Simulation summary

## Y₇NiSe₅ [Cmcm]
r2SCAN meta-GGA results
product of resistivity and electron mean free path along the least favourable axis: 41.2 ×10⁻¹⁶ Ω m²

## Mg₂AlNbO₆ [R3], temperature: 300, grain: 20
r2SCAN meta-GGA results
c-axis phonon thermal conductivity κph at T = 300 K (Boltzmann transport equation, r²SCAN meta-GGA): 7.47 W/m·K